Simulation summary

| Crystal | Symmetry | Theory | Remark | Result | lab value |
|---|---|---|---|---|---|
| B20 manganese monosilicide | P213, no. 198 | r2SCAN | - | spontaneous magnetization 1.00 T; spin polarization at EF -67 % | saturation magnetisation = 0.188 T (field-induced saturation, low temperature) |
| ZrN on H-terminated diamond(111) | - | r2SCAN with HSE06 band edges | this method failed its lab check | Schottky barrier Φn 4.19 eV; Schottky barrier Φp 1.11 eV | - |
| CuRhF6 | R-3, no. 148 | r2SCAN | - | magnetic moment per atom 0.25 Bohr magnetons per atom | - |
| christelite (Cu2Zn3(SO4)2(OH)6·4H2O) | - | r2SCAN | - | band gap pressure coefficient -18.2 meV/GPa; theoretical band-gap deformation potential dE_g/d ln V 0.75 eV; theoretical derivative of the smallest direct gap with respect to ln V 0.82 eV; log-log slope of magnetic moment versus volume 0.02; modulus of hydrostatic compression 41.3 GPa | - |